DFT results

Task: estimate the HSE06 result for antiperovskite Co3InN.
Answer: cell volume (Z = 1) 55.39 Å³ and volume per atom 11.08 Å³

Q: What does r²SCAN give for tetragonal Li2Cu4AuAsCl (space group P4/nmm)?
A: The unit-cell volume (18 atoms) is 267.3 Å³ and the volume per atom is 14.85 Å³.

Task: estimate the SevenNet-0 (machine-learned potential) result for tetragonal Cs2LiLuI6 (space group I4/mmm).
Answer: volume of the conventional unit cell (20 atoms) 858.7 Å³

Q: What does r²SCAN give for Ba5CdGe3 (space group P63/mcm)?
A: The cell volume V (Z = 2) is 650.3 Å³ and the volume per atom is 36.13 Å³.

Q: What does GGA-PBE give for tetragonal LiTaO3 (space group P4/mbm)?
A: The unit cell volume is 116.2 Å³ and the number of formula units Z is 2.

Task: estimate the r2SCAN+U result for monoclinic Mn3Cr(PO4)4 (space group Pm).
Answer: volume of the unit cell 269.8 Å³ and number of atoms in the cell 24

Task: estimate the GGA-PBE result for Al2O2Se (space group I4/mmm).
Answer: volume of the conventional unit cell 126.5 Å³, number of formula units Z 2 and volume per atom 12.65 Å³

Task: estimate the SevenNet-l3i5 (machine-learned potential) result for Sc3Co2Ga (space group P4/mmm).
Answer: unit cell volume (Z = 1) 100.2 Å³

Q: What does rev-vdW-DF2 give for hexagonal ScBN2 (space group P-62m)?
A: The cell volume V is 128.3 Å³, the number of atoms in the cell is 12 and the volume per atom is 10.69 Å³.

Q: What does GGA-PBEsol give for Cr3PtN (space group P-4m2)?
A: The unit cell volume is 55.30 Å³ and the number of atoms in the cell is 5.

Task: estimate the r²SCAN result for trigonal ScHf3C2S2 (space group P3m1).
Answer: unit cell volume 119.7 Å³ and number of formula units Z 1

Task: estimate the r²SCAN result for rhombohedral Ba2Mg(BO3)2 (space group R-3m).
Answer: unit cell volume (hexagonal axes, Z = 3) 410.8 Å³ and volume per atom 12.45 Å³

Q: What does HSE06 give for trigonal Ba3Sn2PbO9 (space group P-3m1)?
A: The unit cell volume is 217.4 Å³, the number of formula units Z is 1 and the volume per atom is 14.50 Å³.

Q: What does r²SCAN give for Y3RuO6 (space group R-3)?
A: The cell volume (hexagonal axes) is 781.2 Å³ and the number of formula units Z is 6.

Task: estimate the r²SCAN result for hexagonal YAgGe (space group P-62m).
Answer: unit cell volume (Z = 3) 185.9 Å³

Task: estimate the GGA-PBE result for rhombohedral Ga2Al3As5 (space group R3m).
Answer: unit cell volume (hexagonal axes, 30 atoms) 708.7 Å³

Q: What does GGA-PBEsol give for orthorhombic NbNiGe (space group Pnma)?
A: The volume of the unit cell is 167.1 Å³ and the number of formula units Z is 4.

Q: What does SevenNet-l3i5 (machine-learned potential) give for orthorhombic CoZrN2Cl (space group F222) (remark: doubtful)?
A: The unit-cell volume (20 atoms) is 305.0 Å³ and the volume per atom is 15.25 Å³.

Task: estimate the HSE06 result for trigonal CV2 (space group P-3m1).
Answer: cell volume V 31.45 Å³ and number of formula units Z 1

Q: What does PET-OMAD-S+D3(BJ) (machine-learned potential) give for hexagonal KSnSb (space group P6_3mc)?
A: The unit-cell volume is 200.4 Å³ and the number of atoms in the cell is 6.

Q: What does GGA-PBEsol give for cubic Y2PtCu (space group Fm-3m)?
A: The unit cell volume (16 atoms) is 324.6 Å³.

Task: estimate the GGA-PBE result for orthorhombic Ba2SrNi6P6 (space group Immm).
Answer: unit-cell volume 538.5 Å³, number of formula units Z 2 and volume per atom 17.95 Å³

Task: estimate the r²SCAN result for trigonal RbCoGaF6 (space group P312).
Answer: conventional cell volume (Z = 1) 146.2 Å³

Q: What does AM05 give for cubic Be4FePb (space group F-43m)?
A: The unit cell volume is 253.8 Å³ and the number of formula units Z is 4.

Q: What does r²SCAN give for orthorhombic BaAu2SnSe4 (space group I222)?
A: The volume of the unit cell is 476.8 Å³, the number of atoms in the cell is 16 and the volume per atom is 29.80 Å³.

Q: What does r²SCAN give for CsCl-type LaZn (space group Pm-3m)?
A: The conventional cell volume (Z = 1) is 52.90 Å³.

Q: What does GFN1-xTB (tight binding) give for cubic CoNi3Si8 (space group Pm-3m)?
A: The volume of the conventional unit cell is 174.2 Å³ and the number of formula units Z is 1.

Task: estimate the rev-vdW-DF2 result for tetragonal CsO2.
Answer: unit cell volume 137.4 Å³, number of formula units Z 2 and volume per atom 22.90 Å³

Q: What does r2SCAN+rVV10 give for cubic GeTe?
A: The volume of the unit cell is 209.4 Å³, the number of atoms in the cell is 8 and the volume per atom is 26.18 Å³.

Task: estimate the GGA-PBE result for rhombohedral Na2HCl (space group R-3m).
Answer: unit cell volume (hexagonal axes, 12 atoms) 228.4 Å³

Task: estimate the MACE-MPA-0 (machine-learned potential) result for rhombohedral Cd4SeTe3 (space group R-3m).
Answer: unit cell volume (hexagonal axes) 663.3 Å³, number of formula units Z 3 and volume per atom 27.64 Å³

Task: estimate the r²SCAN result for hexagonal Tc2Ir7C (space group P-6m2).
Answer: conventional cell volume (Z = 1) 133.3 Å³ and volume per atom 13.33 Å³